With r2SCAN+D3(BJ), we obtain for monoclinic Ti2SnPtS8 [P2/m] a volumetric mass density of 4.564 g cm⁻³, a mean nearest-neighbour distance of 2.434 angstrom, a lattice parameter along the a axis of 6.060 angstrom, a unit cell dimension b of 3.508 angstrom, a unit-cell parameter c of 11.40 angstrom and a ∠(a, c) of the conventional cell of 91.19 deg.

With r2SCAN+U, we obtain for RbKUBr6 [P-31c] a U-projected spin moment magnitude from a calculation with spin-orbit coupling of 1.85 μ_B and a total spin moment M_spin with spin–orbit coupling (SOC) of 1.90 μB per formula unit.

Calculations on B8 barium oxide with DFT-r2SCAN yield a bulk elastic modulus of 74 GPa. Measurements on BaO (Fm-3m) find a bulk modulus of 74.06 GPa (298 K, isothermal).

Calculations on tetragonal ScAl2Ge [P4/mmm] with DFT-r2SCAN yield a shortest Al–Al bond length of 2.83 angstrom and a NN Sc–Ge separation of 2.83 angstrom.

With DFT-r2SCAN, we obtain for cubic TiPdCu4 [F-43m] a volume per atom of 13 Å^3/atom.

With r2SCAN+rVV10, we obtain for C7H5F2NO [P21] an energy above hull (E_hull) of 311 meV/atom, an energy of cohesion of 5.10 eV/atom and a volumetric mass density of 1.70 g cm⁻³.

Calculations on the (110) surface of cubic Sc4C3 [I-43d] (a half layer of C termination above C and Sc) with DFT-r2SCAN yield a direction-averaged surface stress (tensile positive) of -0.4 N/m.

With DFT-r2SCAN, we obtain for tetragonal HfTiZnAl [P4mm] a volume per atom of 17 Å^3/atom.

Calculations on rhombohedral indium monosulfide (InS) [R3m] with r2SCAN shifted to the HSE06 gap yield a refractive index n (λ → ∞) of 3.15, an ε_inf of 9.93, a n(589 nm) of 4.50, a static electronic birefringence of 0.215, a birefringence Δn at 589 nm of 0.115 and a threshold energy for direct absorption of 1 per micrometer of 1.91 eV.

Calculations on tetragonal Sc3ZnAlIn [I4/mmm] with WC yield a density of electronic states g(E) within roughly 0.4 eV on either side of the Fermi level of 0.653 states/eV per atom.

With DFT-r2SCAN, we obtain for triclinic Na4SeO5 [P-1] a m_e* of 0.59 m_e.

With r2SCAN+rVV10, we obtain for Li2Ba4Cd3As6 [Cmcm] a volume per atom of 27 Å^3/atom.

Calculations on Rb3Nd2TbO6 [C2/m] with DFT-r2SCAN (remark: 4f levels left out) yield an energy above hull (E_hull) of 4 meV/atom and a volumetric mass density of 6.03 g cm⁻³.

With r2SCAN+U, we obtain for monoclinic SrCaNiWO6 [Pc] an effective electron mass at 17° to the ab-plane normal of 4.6 m_e, an electron m* (∥ b) of 6.0 m_e and an electron effective mass at 17° from the a axis of 9.7 m_e.

Calculations on orthorhombic La4N2S3 [Pnnm] with DFT-r2SCAN yield a ν of the strongest IR band of 284 cm^-1, an intensity of the strongest infrared line of 2284 km/mol, a total intensity of the IR-active modes of 9330 km/mol and a highest polar LO phonon frequency of 535 cm^-1.

With DFT-r2SCAN, we obtain for trigonal CaPt2O6 [P-31m] a theoretical band gap with SOC of 0.00 eV.

Calculations on trigonal SrLaNi2P2 [P-3m1] with DFT-r2SCAN yield an Im ε_inter at ħω = 3 eV of 7.8 and an Im ε_inter at ħω = 5 eV of 5.6.

Calculations on hexagonal PtCu5 [P-62m] with optB88-vdW (remark: doubtful: it includes the strain energy of another functional's geometry) yield a formation energy per atom of -0.1 eV/atom.

Calculations on tetragonal LuSb2O4I [P4/mmm] with r2SCAN shifted to the HSE06 gap yield a refractive index at 589 nm (E ⊥ c) of 2.99 and a RI at 589 nm (along c) of 2.79.

Calculations on PtTeSe on Mo0.75W0.25Se2 with r2SCAN+rVV10 yield an interlayer binding energy of 16.1 meV Å⁻², a vdW gap width of 3.44 angstrom and an interfacial dipole step ΔV of 0.0899 eV.

With r2SCAN + SOC, we obtain for electrons in cubic Hf3SiO8 [P-43m] a peak thermoelectric power factor per relaxation time at 300 K of 11 ×10¹⁰ W/(m K² s), a peak thermoelectric power factor per relaxation time at 600 K of 26 ×10¹⁰ W/(m K² s) and a peak thermoelectric power factor per relaxation time at 900 K of 33 ×10¹⁰ W/(m K² s).

Calculations on monoclinic Ac2NpN2Te2 [C2/m] with r2SCAN+rVV10 yield a formation energy per atom of -1.8 eV/atom.

With MS2, we obtain for half-Heusler titanium cobalt antimonide [F-43m] a lattice parameter along the a axis of 5.834 angstrom. Experiment gives TiCoSb (F-43m) a = 5.872 Å (MgAgAs type (half-Heusler)).

Calculations on monoclinic Sr2CoReO6 [P2_1/c] with r2SCAN+U yield an average QTAIM charge of Sr of 1.64 e, an average QTAIM charge of Co of 1.44 e, an average QTAIM charge of Re of 2.81 e and an average QTAIM charge of O of -1.25 e.